defect chalcopyrite Ga2CdTe4; r2SCAN+rVV10; cell volume 447.4 Å³; number of formula units Z 2
NbCu (space group P4/nmm); SevenNet-l3i5 (machine-learned potential); cell volume 61.56 Å³; number of atoms in the cell 4
Ni2GeSi (space group Pmc21); SevenNet-0 (machine-learned potential); cell volume 103.4 Å³; number of atoms in the cell 8
ReSSe (space group C2/m); optPBE-vdW; cell volume 233.3 Å³; number of formula units Z 4
Al4NiFe4W (space group Pmmn); r²SCAN; cell volume (20 atoms) 237.8 Å³; volume per atom 11.89 Å³
K3TeO3F3 (space group R3); SevenNet-l3i5 (machine-learned potential); cell volume (hexagonal axes) 542.9 Å³; number of formula units Z 3
hexagonal In2ZnS4 (space group P63mc); PET-MAD-S 1.6+D3(BJ) (machine-learned potential); cell volume 317.2 Å³; number of formula units Z 2; volume per atom 22.65 Å³
TiSn2NbTe8 (space group P3m1); BEEF-vdW; cell volume (12 atoms) 378.2 Å³
Bi8La4Li3 (space group P-4m2); r2SCAN+rVV10; cell volume 435.0 Å³; number of atoms in the cell 15; volume per atom 29.00 Å³
NiGeF6 (space group R-3); r²SCAN; cell volume (hexagonal axes, Z = 3) 274.6 Å³
TiKCl3 (space group Pnma); r2SCAN+U+rVV10; cell volume (Z = 4) 493.4 Å³
Bi4In2CuNi (space group P3m1); PBEsol; cell volume (8 atoms) 200.4 Å³
Ag3PS4 (space group I-42m); PET-OMat-S (machine-learned potential); cell volume (Z = 2) 354.3 Å³; volume per atom 22.15 Å³
BAlSb2 (space group P3m1); r²SCAN; cell volume (12 atoms) 283.2 Å³; volume per atom 23.60 Å³
Fe3Pt5CoNi (space group Pm); r²SCAN; cell volume (Z = 1) 136.8 Å³
AgGaTe2 (space group Ima2); PBEsol; cell volume (Z = 8) 965.6 Å³